DFT results

Mg₂Zn₂SeTe₃ (P3m1, No. 156) by SevenNet-0+D3(BJ) (machine-learned potential) => cell volume V 230.8 Å³, number of formula units Z 1